{"compound": "CsYCl2Br2", "space_group": "R3m", "method": "GGA-PBEsol", "volume of the conventional unit cell (hexagonal axes) [Å³]": 596.2, "number of atoms in the cell": 18, "volume per atom [Å³]": 33.12}
{"compound": "K4AgAuAs2", "space_group": "C2/m", "method": "PET-OMAD-S+D3(BJ) (machine-learned potential)", "cell volume V (16 atoms) [Å³]": 422.6}
{"compound": "Pm(CN2)Cl", "space_group": "P2_1/m", "method": "r2SCAN meta-GGA", "unit cell volume (Z = 2) [Å³]": 150.9}
{"compound": "niobium triselenide", "space_group": "P2_1/m", "method": "r²SCAN+D3(BJ)", "unit-cell volume [Å³]": 170.0, "number of formula units Z": 2, "volume per atom [Å³]": 21.25}
{"compound": "TiPdS2", "space_group": "P-6m2", "method": "r²SCAN+rVV10", "volume of the unit cell [Å³]": 70.79, "number of formula units Z": 1}
{"compound": "Cs3Rb3VI8", "space_group": "R-3m", "method": "r²SCAN+U+rVV10", "unit cell volume (hexagonal axes) [Å³]": 2378, "number of atoms in the cell": 45}
{"compound": "Mg2Hg2Se3S", "space_group": "Pm", "method": "r2SCAN meta-GGA", "cell volume V [Å³]": 215.4, "number of atoms in the cell": 8, "volume per atom [Å³]": 26.93}
{"compound": "K2Mg3PbP4", "space_group": "C222", "method": "GGA-PBEsol", "cell volume [Å³]": 513.0, "number of atoms in the cell": 20, "volume per atom [Å³]": 25.65}
{"compound": "Bi4Ta2O11", "space_group": "P-1", "method": "r2SCAN meta-GGA", "unit cell volume (Z = 2) [Å³]": 495.0}
{"compound": "hexagonal zirconium monoxide", "method": "HSE03", "unit cell volume (Z = 3) [Å³]": 76.26, "volume per atom [Å³]": 12.71}
{"compound": "Na2TlInCl6", "space_group": "R3", "method": "r²SCAN+rVV10", "unit cell volume (hexagonal axes, Z = 3) [Å³]": 802.5}
{"compound": "sulvanite-type Cu3TaSe4", "space_group": "P-43m", "method": "HSE06 hybrid DFT", "volume of the conventional unit cell [Å³]": 190.2, "number of formula units Z": 1}
{"compound": "Zn6S3Se2Te", "space_group": "R3m", "method": "GGA-PBEsol", "volume of the conventional unit cell (hexagonal axes, Z = 3) [Å³]": 780.6, "volume per atom [Å³]": 21.68}
{"compound": "SrYSnSb3", "space_group": "Pm", "method": "r2SCAN meta-GGA", "volume of the unit cell [Å³]": 2344, "number of atoms in the cell": 72, "volume per atom [Å³]": 32.56}
{"compound": "Hf2FeIn", "space_group": "P4/mmm", "method": "OFR2", "volume of the conventional unit cell (4 atoms) [Å³]": 73.46}
{"compound": "Ag5Te4", "space_group": "P-1", "method": "r2SCAN meta-GGA", "unit cell volume (Z = 1) [Å³]": 221.3, "volume per atom [Å³]": 24.59}